DFT results

* orthorhombic Ba$_2$In$_2$O$_5$, biaxially strained by -1% in the (001) plane: r²SCAN lowest optical phonon at the zone centre (negative if imaginary) 78.21 cm⁻¹, mean electronic relative permittivity 4.157, long-wavelength refractive index (mean over directions) 2.039
* tetragonal ZrTi$_4$Co in P4/mmm: SevenNet-l3i5 (machine-learned potential) lowest optical phonon at the zone centre (negative if imaginary) 61.54 cm⁻¹
* wolframite-type GaTaO$_4$, biaxially strained by +1.2% in the (001) plane: MACE-MPA-0+D3(BJ) (machine-learned potential) lowest optical phonon at the zone centre (negative if imaginary) 105.8 cm⁻¹
* rhombohedral In$_3$Al$_2$P$_2$As$_3$ in R3m, (0001) in-plane biaxial strain of +1%, no out-of-plane cell relaxation: PET-OMat-S+D3(BJ) (machine-learned potential) lowest optical phonon at the zone centre (negative if imaginary) 35.71 cm⁻¹
* Ga3Al2AsSb4 in Imm2, +1.5% uniaxial strain along [010]: HSE lowest optical phonon at the zone centre (negative if imaginary) 49.66 cm⁻¹
* trigonal MoPt$_2$Au$_2$ in P-3m1, uniaxial strain ε = +2% along [1-100]: r²SCAN lowest optical phonon at the zone centre (negative if imaginary) 25.88 cm⁻¹
* Hf3Sb in Pm-3n, on the lattice of Ti3Sb: PET-MAD-S 1.6 (machine-learned potential) lowest optical phonon at the zone centre (negative if imaginary) 104.5 cm⁻¹
* trigonal NaLiNb$_2$S$_4$ in P-3m1: optB88-vdW lowest optical phonon at the zone centre (negative if imaginary) 59.78 cm⁻¹
* YScCu2 in Fm-3m: r²SCAN lowest optical phonon at the zone centre (negative if imaginary) 72.08 cm⁻¹
* hexagonal KInO$_2$ in P6$_3$/mmc, biaxially strained by -1% in the (11-20) plane: MACE-MPA-0 (machine-learned potential) lowest optical phonon at the zone centre (negative if imaginary) 49.68 cm⁻¹
* CsIn4I5 in R-3m: GGA-PBEsol lowest optical phonon at the zone centre (negative if imaginary) 24.67 cm⁻¹
* tetragonal MnPt$_5$ in P4/mmm: MACE-MPA-0 (machine-learned potential) (remark: not the ground state) lowest optical phonon at the zone centre (negative if imaginary) 52.90 cm⁻¹
* cubic Ba$_2$AuP in Fm-3m, biaxially strained by +0.75% in the (111) plane: r²SCAN lowest optical phonon at the zone centre (negative if imaginary) 60.98 cm⁻¹, mean electronic relative permittivity 14.59, long-wavelength refractive index (mean over directions) 3.820
* MgTe in F-43m, +2% uniaxial strain along [001]: GGA-PBEsol lowest optical phonon at the zone centre (negative if imaginary) 235.6 cm⁻¹, mean electronic relative permittivity 5.588, long-wavelength refractive index (mean over directions) 2.364, birefringence (extraordinary less ordinary index) 0.009
* cubic MgPtRhIn in F-43m: GGA-PBEsol lowest optical phonon at the zone centre (negative if imaginary) 122.6 cm⁻¹
* rhombohedral LaLuO$_3$ in R-3: r²SCAN lowest optical phonon at the zone centre (negative if imaginary) 110.7 cm⁻¹, mean lattice thermal conductivity at 300 K 6.115 W/(m K), lattice thermal conductivity across the c axis at 300 K 6.445 W/(m K), lattice thermal conductivity along the c axis at 300 K 5.455 W/(m K), mean lattice thermal conductivity at 300 K with a single isotope of each element 6.116 W/(m K)
* trigonal GaAl$_3$As$_4$ in P3m1: GFN1-xTB (tight binding) lowest optical phonon at the zone centre (negative if imaginary) 40.74 cm⁻¹
* Bi2Se3 in P21/m: r²SCAN lowest optical phonon at the zone centre (negative if imaginary) 37.27 cm⁻¹, mean electronic relative permittivity 12.80, long-wavelength refractive index (mean over directions) 3.578 [experiment: Bi2Se3 (R-3m): electronic permittivity = 29 (in the basal plane)]
* orthorhombic Mg$_2$CdHgS$_2$Se$_2$ in Pmm2, biaxially strained by +1.5% in the (010) plane: r²SCAN lowest optical phonon at the zone centre (negative if imaginary) 30.15 cm⁻¹, mean electronic relative permittivity 5.478, long-wavelength refractive index (mean over directions) 2.341
* orthorhombic NiAu$_2$CuSn$_2$ in Immm: GGA-PBEsol lowest optical phonon at the zone centre (negative if imaginary) 53.73 cm⁻¹
* rhombohedral In$_3$Al$_2$P$_2$Sb$_3$ in R3m: PET-OMat-S (machine-learned potential) lowest optical phonon at the zone centre (negative if imaginary) 25.28 cm⁻¹
* cubic GaPbBi$_2$ in Fm-3m: SevenNet-l3i5 (machine-learned potential) lowest optical phonon at the zone centre (negative if imaginary) 30.68 cm⁻¹
* orthorhombic NbRuMo$_4$ in Cmm2: PET-OMAD-S (machine-learned potential) lowest optical phonon at the zone centre (negative if imaginary) -80.41 cm⁻¹
* Ti2PtCuIn2 in P-6m2: HSE lowest optical phonon at the zone centre (negative if imaginary) 64.54 cm⁻¹
* tetragonal LiSrBi in P4/nmm: SOGGA lowest optical phonon at the zone centre (negative if imaginary) 54.84 cm⁻¹
* TiAl3-type Pd$_3$In in I4/mmm, pressure: 2.5 GPa: PET-OMat-S (machine-learned potential) lowest optical phonon at the zone centre (negative if imaginary) 128.5 cm⁻¹
* tetragonal Mg$_2$SSe in I-42d: r²SCAN lowest optical phonon at the zone centre (negative if imaginary) 97.45 cm⁻¹, mean lattice thermal conductivity at 300 K 14.19 W/(m K), lattice thermal conductivity across the c axis at 300 K 14.11 W/(m K), lattice thermal conductivity along the c axis at 300 K 14.35 W/(m K), mean lattice thermal conductivity at 300 K with a single isotope of each element 14.94 W/(m K)
* orthorhombic W$_3$MoRu$_2$ in Cmmm: PET-OMat-S (machine-learned potential) lowest optical phonon at the zone centre (negative if imaginary) -43.37 cm⁻¹
* orthorhombic NiAg$_4$ in Immm: SevenNet-l3i5 (machine-learned potential) lowest optical phonon at the zone centre (negative if imaginary) 62.15 cm⁻¹
* orthorhombic BaSrCdAs$_2$ in Cmc2$_1$, (001) in-plane biaxial strain of -3%, no out-of-plane cell relaxation: GGA-PBEsol lowest optical phonon at the zone centre (negative if imaginary) 63.09 cm⁻¹
* PbTe in P63/mmc, +2.4% biaxial strain in the (11-20) plane, other dimensions held: rev-vdW-DF2 lowest optical phonon at the zone centre (negative if imaginary) -55.79 cm⁻¹
* LaIn2O4I in P4/mmm: GGA-PBEsol lowest optical phonon at the zone centre (negative if imaginary) -79.14 cm⁻¹